DFT results

yttrium heptatantalate (space group P-6c2, #188) by DFT-r2SCAN → mean phonon frequency (Y) 145 cm-1, mean phonon frequency (Ta) 181 cm-1, mean phonon frequency (O) 462 cm-1
PdSi$_4$P$_4$ (space group P1, #1) by DFT-r2SCAN → mean phonon frequency (Pd) 141 cm-1, mean phonon frequency (Si) 324 cm-1, mean phonon frequency (P) 313 cm-1
hafnium zirconate (space group P2$_1$/c, #14) by DFT-r2SCAN → mean phonon frequency (Hf) 153 cm-1, mean phonon frequency (Zr) 217 cm-1, mean phonon frequency (O) 433 cm-1
HgZnSe2 (space group Pna21) by r2SCAN+rVV10 → mean phonon frequency (Hg) 60 cm-1, mean phonon frequency (Zn) 145 cm-1, mean phonon frequency (Se) 154 cm-1
lithium silicofluoride (space group P321, #150) by DFT-r2SCAN → mean phonon frequency (Li) 336 cm-1, mean phonon frequency (Si) 568 cm-1, mean phonon frequency (F) 364 cm-1
Ba$_2$Cu$_3$O$_4$F$_2$ (space group I4/mmm, #139) by DFT-r2SCAN → mean phonon frequency 246 cm-1, Debye temperature of the mean phonon frequency 472 K, widest phonon gap 0 cm-1, zero point energy 45.8 meV/atom, isochoric specific heat at 298 K 0.417 J/(g K)
Sb$_3$O$_4$Cl (space group P2/c, #13) by DFT-r2SCAN → mean phonon frequency (Sb) 152 cm-1, mean phonon frequency (O) 397 cm-1, mean phonon frequency (Cl) 122 cm-1
CuCd$_2$GaS$_4$ (space group Cm, #8) by DFT-r2SCAN → mean phonon frequency 187 cm-1, Debye temperature of the mean phonon frequency 359 K, widest phonon gap 49 cm-1, zero point energy 34.8 meV/atom, isochoric specific heat at 298 K 0.377 J/(g K)
Mg2SeS (space group P3m1) by DFT-r2SCAN → mean phonon frequency (Mg) 252 cm-1, mean phonon frequency (Se) 138 cm-1, mean phonon frequency (S) 230 cm-1
Na3Ba2B6O12F (space group P63/m) by DFT-r2SCAN → mean phonon frequency (Na) 196 cm-1, mean phonon frequency (Ba) 98 cm-1, mean phonon frequency (B) 906 cm-1, mean phonon frequency (O) 510 cm-1, mean phonon frequency (F) 226 cm-1
Tm(SeO$_3$)Cl (space group Pnma, #62) by DFT-r2SCAN → mean phonon frequency (Tm) 132 cm-1, mean phonon frequency (Se) 260 cm-1, mean phonon frequency (Cl) 149 cm-1, mean phonon frequency (O) 439 cm-1
strontium lutetium oxide (space group Cmcm, #63) by DFT-r2SCAN → mean phonon frequency (Sr) 149 cm-1, mean phonon frequency (Lu) 138 cm-1, mean phonon frequency (O) 391 cm-1
TbWB$_4$ (space group Pbam, #55) by DFT-r2SCAN → mean phonon frequency (Tb) 145 cm-1, mean phonon frequency (W) 184 cm-1, mean phonon frequency (B) 613 cm-1
Y2O3 (space group R-3c) by DFT-r2SCAN → mean phonon frequency (Y) 194 cm-1, mean phonon frequency (O) 389 cm-1
LiLa2TaO6 (space group P21/c) by DFT-r2SCAN → mean phonon frequency (Li) 302 cm-1, mean phonon frequency (La) 128 cm-1, mean phonon frequency (Ta) 177 cm-1, mean phonon frequency (O) 397 cm-1
BaCuAsS$_4$ (space group I-4, #82) by r2SCAN+rVV10 → mean phonon frequency (Ba) 78 cm-1, mean phonon frequency (Cu) 125 cm-1, mean phonon frequency (As) 207 cm-1, mean phonon frequency (S) 226 cm-1
SnHgAg<sub>2</sub>Te<sub>2</sub>S<sub>2</sub> (space group C2) by r2SCAN+rVV10 → mean phonon frequency (Ag) 71 cm-1, mean phonon frequency (Hg) 56 cm-1, mean phonon frequency (Sn) 133 cm-1, mean phonon frequency (Te) 107 cm-1, mean phonon frequency (S) 235 cm-1
ZrFeRhAl (space group F-43m, #216) by DFT-r2SCAN → mean phonon frequency 214 cm-1, Debye temperature of the mean phonon frequency 410 K, widest phonon gap 34 cm-1, zero point energy 39.8 meV/atom, isochoric specific heat at 298 K 0.328 J/(g K)
IrSb$_3$S$_6$ (space group P2$_1$/m, #11) by r2SCAN+rVV10 → mean phonon frequency (Ir) 146 cm-1, mean phonon frequency (Sb) 108 cm-1, mean phonon frequency (S) 249 cm-1
B2 AuZn by DFT-r2SCAN → mean phonon frequency (Au) 65 cm-1, mean phonon frequency (Zn) 130 cm-1
Sr$_5$Se$_4$S (space group I4/mmm, #139) by r2SCAN+rVV10 → mean phonon frequency (Sr) 118 cm-1, mean phonon frequency (Se) 126 cm-1, mean phonon frequency (S) 184 cm-1
CaTa2O6 (space group P42/mnm) by DFT-r2SCAN → mean phonon frequency (Ca) 245 cm-1, mean phonon frequency (Ta) 169 cm-1, mean phonon frequency (O) 442 cm-1
Na$_3$Tl$_3$GeI$_8$ (space group R-3m, #166) by r2SCAN+rVV10 → mean phonon frequency (Na) 131 cm-1, mean phonon frequency (Tl) 41 cm-1, mean phonon frequency (Ge) 93 cm-1, mean phonon frequency (I) 62 cm-1
Cr$_4$AlB$_6$ MAB phase by DFT-r2SCAN → mean phonon frequency (Cr) 283 cm-1, mean phonon frequency (Al) 313 cm-1, mean phonon frequency (B) 656 cm-1